Calculated properties

Task: estimate the r2SCAN0 result for rock-salt NaCl [Fm-3m].
Answer: energy of formation -2.13 eV/atom
Measurements on it find a formation enthalpy of -411.3 kJ/mol (cubic, 298 K).

Q: What does r2SCAN+D3(BJ)-ATM+SOC give for rhombohedral ZnLiSH [R-3m, #166]?
A: The energy of formation is -0.77 eV/atom.

Q: What does rMS-RPBEl give for orthorhombic Al5GaSbAs5 [Pmm2, #25]?
A: The energy of formation is -0.43 eV/atom.

Q: What does MACE-MPA-0 (machine-learned potential) give for tetragonal Co4LuY3C4 [I-42m, #121]?
A: The energy of formation is -0.36 eV/atom.

Q: What does r²SCAN give for monoclinic Ga2ZnMg3Au2Ca2 [C2, #5]?
A: The energy of formation is -0.50 eV/atom.

Q: What does r2SCAN+rVV10 give for Hf2PtS3Se3 [Cm]?
A: The energy of formation is -1.24 eV/atom.

Q: What does r²SCAN give for monoclinic CoTaSi [P21/m, #11]?
A: The energy of formation is -0.63 eV/atom.

Q: What does DFT-LDA give for TiSn2O6 [P-31m]?
A: The energy of formation is -2.40 eV/atom.

Q: What does GGA-PBEsol give for orthorhombic perovskite InLaO3?
A: The energy of formation is -2.58 eV/atom.

Q: What does r²SCAN give for hexagonal Sn3YLa5 [P63/mcm, #193]?
A: The energy of formation is -0.70 eV/atom.

Task: estimate the r²SCAN result for monoclinic Sn4Ag3 [C2/m, #12].
Answer: energy of formation 0.11 eV/atom

Task: estimate the MACE-MPA-0 (machine-learned potential) result for orthorhombic NiMo3Nb4 [Pmmm, #47].
Answer: energy of formation -0.10 eV/atom

Task: estimate the OFR2 result for TiIrRhZn [F-43m] (remark: doubtful: it includes the strain energy of another functional's geometry).
Answer: energy of formation -0.77 eV/atom

Q: What does r2SCAN+rVV10 give for tetragonal In3CuP2Te2 [P-4m2, #115]?
A: The energy of formation is -0.33 eV/atom.

Q: What does r2SCAN+U give for monoclinic UFr3F7 [Cm, #8]?
A: The energy of formation is -3.44 eV/atom.

Task: estimate the r²SCAN result for monoclinic Zn3TeO6 [C2/c, #15].
Answer: energy of formation -1.47 eV/atom

Q: What does r2SCAN+rVV10 give for Cs2KTlCl4 [P2/m]?
A: The energy of formation is -2.01 eV/atom.

Task: estimate the r²SCAN result for rhombohedral PuLi3S3 [R-3, #148].
Answer: energy of formation -1.72 eV/atom

Task: estimate the AM05 result for tetragonal Ni5MnP [P4/mmm, #123] (remark: doubtful: it includes the strain energy of another functional's geometry).
Answer: energy of formation -0.32 eV/atom

Q: What does r2SCAN+U give for monoclinic Fe2O3 [Pc, #7]?
A: The energy of formation is -1.67 eV/atom.
When Fe2O3 (α, R-3c) is measured, the formation enthalpy is -825.5 kJ/mol (298 K).

Task: estimate the PET-MAD-S 1.6 (machine-learned potential) result for tetragonal CuAgBaSb2 [P4/nmm, #129].
Answer: energy of formation -0.59 eV/atom

Task: estimate the r2SCAN+rVV10 result for trigonal YbI2 [P-3m1, #164].
Answer: energy of formation -1.74 eV/atom

Task: estimate the r²SCAN result for rhombohedral Al4CuNi2Co [R-3m, #166].
Answer: energy of formation -0.54 eV/atom

Q: What does r²SCAN give for Hf2Ta4Al3C3 [C2/c]?
A: The energy of formation is -0.68 eV/atom.